{"compound": "Fe(TeO3)F", "space_group": "P21/c, monoclinic", "method": "r2SCAN+U", "C46 [GPa]": 0.6}
{"compound": "Ca3Ti2O7", "space_group": "Imm2, orthorhombic", "method": "r2SCAN meta-GGA", "C44 [GPa]": 86.4, "C55 [GPa]": 68.8, "C66 [GPa]": 89.4}